Calculated properties

At the HSE06+D3 level, CdIn2GeAs4 (I-42m, No. 121) shows a unit-cell volume (Z = 2) of 412.2 Å³ and a volume per atom of 25.76 Å³.